DFT results

Calculations on CaScMoO4 (Imma) with DFT-HSE06 yield a cell volume V (28 atoms) of 371.3 Å³.